DFT results

formula & symmetry & functional & result \\
\hline
LaPdAu2 & No. 160 & optB88-vdW & unit cell volume (hexagonal axes, 12 atoms) 268.8 Å³ \\
Rb2TlRhF6 & No. 225 & HSE06 & unit cell volume 775.1 Å³; number of formula units Z 4 \\
Ga3As2Sb & Imm2 & PBEsol & unit cell volume (12 atoms) 294.3 Å³; volume per atom 24.53 Å³ \\
Y4FeRuCo2 & Pm & MACE-MPA-0 (machine-learned potential) & unit cell volume (8 atoms) 170.1 Å³; volume per atom 21.26 Å³ \\